* ZnS (P3m1), at 600 K: r²SCAN cubic forces at classical thermal displacements percent of harmonic 29, four phonon percent of heat carrying phonons scattering 31, tunnelling percent of conductivity 6